First-principles data

- Rb₂SiS₃ (C2/m, monoclinic): r²SCAN+rVV10 S rms displacement from equilibrium along a, ⟨u_a²⟩^(1/2), at 298 K 0.160 Å, rms displacement of S along the b axis at 298 K 0.154 Å, root-mean-square displacement of sulfur along the c axis at 298 K 0.147 Å
- caesium ozonide (P2₁/c, monoclinic): r²SCAN centroid of the Cs-projected phonon DOS 57 cm⁻¹, centroid of the O-projected phonon DOS 361 cm⁻¹
- amorphous Se₀.₄₄Ge₀.₃₇Sb₀.₁₉: r²SCAN+rVV10 (remark: a learned potential made the glass) density 5.020 g/cm³, Young's modulus 29.667 GPa, mean number of nearest neighbours 2.970, average nearest-neighbor bond length 2.542 Å, energy of formation from the elements -0.085 eV per atom
- YPd₈Cu₄ (I4/mmm, tetragonal): r²SCAN G-modulus 53.2 GPa, Young's modulus 144 GPa, transverse contraction ratio 0.35, density 10.3 g/cm³, K 162 GPa, elastic anisotropy index Aᵁ 0.11